Simulation summary

SnRh2SiS2 [P-1], superlattice with 4/4 periodicity / r2SCAN meta-GGA / Si–neighbour distance averaged over the 4 closest atoms: 2.444 Å